Computed values

With PBE0, we obtain for L12 NbRh$_3$ a unit cell volume (Z = 1) of 56.92 Å³.
Calculations on Tl$_2$PdBrCl$_3$ (Amm2, orthorhombic) with r2SCAN+rVV10 yield a unit cell volume of 426.0 Å³, a number of formula units Z of 2 and a volume per atom of 30.43 Å³.
With SevenNet-0 (machine-learned potential), we obtain for ScAu$_2$ (I4/mmm, tetragonal) a unit cell volume (Z = 2) of 112.8 Å³.
Calculations on YGaSe$_2$ (R$\bar{3}$m, rhombohedral) with r2SCAN meta-GGA yield a unit cell volume (hexagonal axes, 12 atoms) of 318.5 Å³ and a volume per atom of 26.54 Å³.
With GGA-PBE, we obtain for BeAl$_2$C$_2$ (R$\bar{3}$m, rhombohedral) a unit cell volume (hexagonal axes, 30 atoms) of 306.9 Å³.
With r2SCAN+rVV10, we obtain for Cs2UI4Br2 (#139) a unit cell volume (Z = 2) of 775.3 Å³.
With PET-OMat-S (machine-learned potential), we obtain for BaCa$_3$Zn$_4$Sn$_4$ (C2/m, monoclinic) a unit cell volume of 643.5 Å³ and a number of formula units Z of 2.
Calculations on Sr$_2$Al$_2$Se$_5$ (Pbca, orthorhombic) with r2SCAN meta-GGA yield a unit cell volume (72 atoms) of 1931 Å³ and a volume per atom of 26.82 Å³.
Calculations on Rh$_3$Cu$_2$Ag$_2$ (I4mm, tetragonal) with r2SCAN meta-GGA yield a unit cell volume (Z = 2) of 198.0 Å³.
Calculations on barium perrhenate (P$\bar{3}$m1, trigonal) with r2SCAN meta-GGA yield a unit cell volume (11 atoms) of 204.8 Å³.
With GGA-PBE, we obtain for Li$_2$AuGe (F$\bar{4}$3m, cubic) a unit cell volume (16 atoms) of 242.9 Å³.
With r2SCAN meta-GGA, we obtain for Ag$_2$CuSn (P3m1, trigonal) a unit cell volume (4 atoms) of 72.47 Å³.